Within HSE06 hybrid DFT, the complex formed by B-site Be and As-site Si in cubic BAs (F-43m, #216) (remark: shallow levels aren't counted) is found to have a highest stable charge of 0 e and a lowest stable charge of -2 e. Ge on Y's site next to interstitial O in cubic Y2O3 (Ia-3) was studied in HSE06 hybrid DFT (remark: the host may rearrange around Ge_Y–O_i(+3); shallow levels aren't counted), where its highest stable charge equals 3 e. Within HSE06 hybrid DFT, the complex formed by Hf-site Al and H in an interstitial position in ordered Hf0.5Zr0.5O2 (Pc, #7) (chemically ordered alloy) (remark: shallow levels aren't counted) is found to have a highest stable charge of 1 e and a lowest stable charge of -2 e. Be on In's site next to Cd on In's site in zinc-blende InP (F-43m) was studied in HSE06 hybrid DFT (remark: the host may rearrange around Be_In–Cd_In(0); shallow levels aren't counted), where its highest stable charge equals 0 e. Within HSE06 hybrid DFT, the complex formed by Al-site Ga and Al-site Li in AlN (remark: shallow levels aren't counted) is found to have a highest stable charge of 1 e and a lowest stable charge of -2 e. Within HSE06 hybrid DFT, the complex formed by Si-site B and Na in an interstitial position in α-quartz SiO2 (remark: shallow levels aren't counted) is found to have a highest stable charge of 1 e. O in an interstitial position in β-Si3N4 was studied in HSE06 hybrid DFT (remark: shallow levels aren't counted), where its highest stable charge equals 1 e. The complex formed by a Ge vacancy defect and F in an interstitial position in zinc-blende Si0.5Ge0.5 (chemically ordered alloy) was studied in HSE06 hybrid DFT (remark: v_Ge–F_i(+1) can rearrange into a lower defect; v_Ge–F_i can rearrange into a lower defect; shallow levels aren't counted), where its highest stable charge equals 1 e. Within HSE06 hybrid DFT, the complex formed by O-site F and Al-site Mg in θ-Al2O3 (remark: shallow levels aren't counted) is found to have a highest stable charge of 1 e and a lowest stable charge of -2 e. Within HSE06 hybrid DFT, Ge on La's site in hexagonal La2O3 (P-3m1) (remark: shallow levels aren't counted) is found to have a highest stable charge of 1 e and a lowest stable charge of -3 e. The complex formed by an Al vacancy defect and H in an interstitial position in AlAs was studied in HSE06 hybrid DFT (remark: v_Al–H_i can rearrange into a lower defect; shallow levels aren't counted), where its highest stable charge equals 1 e and its lowest stable charge equals -2 e. Within HSE06 hybrid DFT, Mg on Sc's site next to Si on Sc's site in cubic Sc2O3 (Ia-3) (remark: shallow levels aren't counted) is found to have a highest stable charge of 2 e and a lowest stable charge of -2 e. The complex formed by Zn-site Sn and H in an interstitial position in ZnO was studied in HSE06 hybrid DFT (remark: Sn_Zn–H_i(+3) is lower with its parts further apart; shallow levels aren't counted), where its highest stable charge equals 3 e. Within HSE06 hybrid DFT, the complex formed by Cd-site Ag and Cd-site Na in CdTe (remark: shallow levels aren't counted) is found to have a highest stable charge of 0 e and a lowest stable charge of -2 e. The complex formed by Ga-site Li and O-site N in monoclinic Ga2O3 was studied in HSE06 hybrid DFT (remark: Li_Ga–N_O(+5) has rearranged away from the named sites; the host may rearrange around Li_Ga–N_O(+5); Li_Ga–N_O(+5) may not be converged; shallow levels aren't counted), where its highest stable charge equals 5 e. Within HSE06 hybrid DFT, the complex formed by C-site P and a Si-on-C antisite defect in 4H-SiC (P63mc, #186) (remark: shallow levels aren't counted) is found to have a highest stable charge of 2 e and a lowest stable charge of 1 e. Within HSE06 hybrid DFT, Al on In's site in bixbyite In2O3 (Ia-3) (remark: shallow levels aren't counted) is found to have a highest stable charge of 1 e and a lowest stable charge of 0 e. Within HSE06 hybrid DFT, the complex formed by S-site C and S-site O in tungstenite (WS2) (P63/mmc, #194) (remark: C_S–O_S(0) has its parts in two layers; shallow levels aren't counted) is found to have a highest stable charge of 0 e.